First-principles data

| compound | space group | functional | highest principal refractive index at 633 nm |
|---|---|---|---|
| ZnAl2As2Te | Pmn2_1 | r2SCAN with the gap of HSE06, with independent particles | 3.08 |